Calculated properties

## monoclinic Hf₅VN₆ [C2/m]
DFT (r2SCAN) results
mean Bader basin volume (Hf): 10.9 Å³
mean Bader basin volume (V): 9.3 Å³
mean Bader basin volume (N): 12.0 Å³

## tetragonal TiMo₇ [P4/mmm], -2% (001) biaxial strain
HISS results
theoretical band gap: 0.00 eV